Simulation summary

r2SCAN+U predicts that monoclinic Al3CrO6 (Pc) has an antiferromagnetic transition temperature of 11 K, a mean-field transition temperature T_MF of 33 K, a Θ_CW of 26 K, a bandwidth of spin-wave excitations of 11 meV, a highest magnon speed of 0.86 km s⁻¹ and a velocity of the slowest spin waves of 0.10 km s⁻¹. r²SCAN predicts that tetragonal NaRuO4 (I41/a) has an antiferromagnetic transition temperature of 54 K, a mean-field transition temperature T_MF of 87 K, a Θ_CW of -88 K, a bandwidth of spin-wave excitations of 64 meV, a highest magnon speed of 28 km s⁻¹ and a velocity of the slowest spin waves of 14 km s⁻¹. r²SCAN gives monoclinic Y3Co2Zn4 (C2/m) an antiferromagnetic transition temperature of 472 K, a mean-field transition temperature T_MF of 580 K, a bandwidth of spin-wave excitations of 366 meV and a highest magnon speed of 120 km s⁻¹. r²SCAN predicts that Fe-1212 (Sr2YCu2FeO7) (Ima2) has an antiferromagnetic transition temperature of 253 K, a mean-field transition temperature T_MF of 653 K, a Θ_CW of -631 K, a bandwidth of spin-wave excitations of 441 meV, a highest magnon speed of 43 km s⁻¹ and a velocity of the slowest spin waves of 15 km s⁻¹. r²SCAN predicts that tetragonal Ca2AgFeO3Se (P4/nmm) has an antiferromagnetic transition temperature of 445 K, a mean-field transition temperature T_MF of 1030 K, a Θ_CW of -1030 K, a bandwidth of spin-wave excitations of 113 meV and a highest magnon speed of 47 km s⁻¹. r2SCAN+U gives monoclinic LiCo(SO4)(OH) (P21/c) an antiferromagnetic transition temperature of 36 K, a mean-field transition temperature T_MF of 84 K, a Θ_CW of -52 K, a bandwidth of spin-wave excitations of 17 meV and a highest magnon speed of 5.7 km s⁻¹. r2SCAN+U gives triclinic V4O7F5 (P1) an antiferromagnetic transition temperature of 3.6 K, a mean-field transition temperature T_MF of 7.6 K, a Θ_CW of -2.3 K, a bandwidth of spin-wave excitations of 5.3 meV, a highest magnon speed of 2.3 km s⁻¹ and a velocity of the slowest spin waves of 0.41 km s⁻¹. r2SCAN+U gives monoclinic NaGeWO5 (C2/c) an antiferromagnetic transition temperature of 45 K, a mean-field transition temperature T_MF of 90 K, a Θ_CW of 61 K, a bandwidth of spin-wave excitations of 85 meV, a highest magnon speed of 10 km s⁻¹ and a velocity of the slowest spin waves of 3.5 km s⁻¹. r²SCAN gives trigonal Sr3MgOs2O9 (P-3m1) an antiferromagnetic transition temperature of 489 K, a mean-field transition temperature T_MF of 861 K, a Θ_CW of -1120 K, a bandwidth of spin-wave excitations of 175 meV and a highest magnon speed of 70 km s⁻¹. r²SCAN predicts that tetragonal Ti2VNi (P4/mmm) has an antiferromagnetic transition temperature of 189 K, a mean-field transition temperature T_MF of 339 K, a Θ_CW of -327 K, a bandwidth of spin-wave excitations of 451 meV, a highest magnon speed of 62 km s⁻¹ and a velocity of the slowest spin waves of 50 km s⁻¹. r²SCAN predicts that Zr3Fe2 (P4/mmm) (remark: With all its spins parallel, the crystal lies 14 meV per spin above this order in r2SCAN, which is far less than in the model. So its spins don't follow the model, and none of these values can be relied on) has an antiferromagnetic transition temperature of 549 K, a mean-field transition temperature T_MF of 719 K, a Θ_CW of 529 K and a highest magnon speed of 36 km s⁻¹. r2SCAN+U predicts that tetragonal Ba2CoSi2O7 (P-421m) has an antiferromagnetic transition temperature of 5.8 K, a mean-field transition temperature T_MF of 12 K, a Θ_CW of -12 K, a bandwidth of spin-wave excitations of 2.0 meV, a highest magnon speed of 1.3 km s⁻¹ and a velocity of the slowest spin waves of 0.12 km s⁻¹. r²SCAN predicts that Sr2YNi2AlO7 (Ima2) has an antiferromagnetic transition temperature of 117 K, a mean-field transition temperature T_MF of 194 K, a Θ_CW of -264 K, a bandwidth of spin-wave excitations of 54 meV and a highest magnon speed of 19 km s⁻¹. r²SCAN gives orthorhombic Gd4Au2O9 (Pbcn) an antiferromagnetic transition temperature of 5.7 K, a mean-field transition temperature T_MF of 8.8 K, a Θ_CW of -7.9 K, a bandwidth of spin-wave excitations of 0.68 meV, a highest magnon speed of 0.26 km s⁻¹ and a velocity of the slowest spin waves of 0.16 km s⁻¹.